Calculated properties

a fit to the RPA's screening (on r2SCAN's bands) gives Zn2CdSe3 in Cc a screening wave vector of 1.21 Å⁻¹.